Calculated properties

Task: estimate the r2SCAN+rVV10 result for Ca<sub>3</sub>N [#193].
Answer: VLT (10 nm film) 83 %, spectral width of the hyperbolic regime 0.00 eV and average interband contribution to Im(ε) in the 800–2500 nm range 12

Q: What does r2SCAN+rVV10 give for CuPd<sub>2</sub>Sr<sub>6</sub> [#12]?
A: The VLT (10 nm film) is 57 %, the spectral width of the hyperbolic regime is 0.00 eV and the average interband contribution to Im(ε) in the 800–2500 nm range is 25.

Task: estimate the r²SCAN result for Sc6O5 [C2/m].
Answer: VLT (10 nm film) 46 %, spectral width of the hyperbolic regime 0.00 eV and average interband contribution to Im(ε) in the 800–2500 nm range 46

Task: estimate the r2SCAN+rVV10 result for YCa<sub>4</sub>Te<sub>5</sub> [#139].
Answer: VLT (10 nm film) 89 %, spectral width of the hyperbolic regime 0.33 eV and average interband contribution to Im(ε) in the 800–2500 nm range 4.2